First-principles data

Formula & Space group & Functional & Interband ε_2 averaged over 800–2500 nm \\
\hline
Pt4Cu3Ge & I4/mmm & r2SCAN & 21 \\
titanium copper carbide (Ti8CuC4) & C2/m & r2SCAN & 37 \\
Y2AsP & P4/mmm & r2SCAN & 5.9 \\
lanthanum copper germanide (La2Cu2Ge3) & Cmcm & r2SCAN & 25 \\
CaFeB & P4/nmm & r²SCAN+rVV10 & 21 \\
calcium gold phosphide (Ca2Au3P) & Pmm2 & r2SCAN & 13 \\
NiRu3Al4 & Pmmm & r2SCAN & 23 \\
FeB-type NdPt & - & r2SCAN & 31 \\
zirconium rhodium iridium boride (Zr2Rh4Ir2B) & I4/mmm & r2SCAN & 28 \\
BaRh2As2 & C2/c & r2SCAN & 28 \\
scandium platinum boride (Sc2Pt6B) & R-3m & r2SCAN & 22 \\
palladium tin arsenide (PdSn4As2) & C2/m & r²SCAN+rVV10 & 19 \\
dysprosium ruthenium boride (Dy2RuB6) & Pbam & r2SCAN & 12 \\
yttrium platinum antimonide (Y2Pt9Sb) & P4/mmm & r2SCAN & 32 \\
Ta4C2SbAs & P-6m2 & r2SCAN & 34 \\
vanadium tungsten boride (VWB3) & Cmcm & r2SCAN & 56 \\
Ti2PdPtCu2Al2 & P-4m2 & r2SCAN & 29 \\
CaYB12 & Fm-3m & r2SCAN & 8.9 \\
Y3Pd8Zn intermetallic & R3m & r2SCAN & 42 \\
MoPt3 intermetallic & P4/mmm & r2SCAN & 55 \\
NiAuZn intermetallic & P2_1/m & r2SCAN & 33 \\
CoNi4Ga5 intermetallic & P4/mmm & r2SCAN & 13 \\
MgPt6Al8 intermetallic & R-3 & r2SCAN & 15 \\
YPt8Sb2 & C2/m & r2SCAN & 48 \\
zirconium gold nitride (Zr3AuN) & Cmcm & r2SCAN & 30 \\
ZnSb (zinc monoantimonide) & P-1 & r²SCAN+rVV10 & 11 \\
scandium platinum phosphide (ScPt7P2) & I4/mmm & r2SCAN & 26 \\
calcium germanide (CaGe) & Cmcm & r2SCAN & 6.1 \\
Pd4PtAg3 intermetallic & C2/m & r2SCAN & 36 \\
Zr3Ni2RhZn3 & P-62m & r2SCAN & 39 \\
Zr6C4Sb & Cmcm & r2SCAN & 29 \\
Ti4GeC3 MAX phase & - & r2SCAN & 28 \\